First-principles data

Calculations on SiO2 [I-42d] with r²SCAN+rVV10 yield a ΔHf of -3.04 eV atom⁻¹. As measured, SiO2 (crII) has a formation enthalpy of -910.7 kJ/mol (298.15 K).